First-principles data

At the r²SCAN level, Cs₄Au₃As [Pmm2] shows a N(EF) with SOC of 0.19 per eV per atom.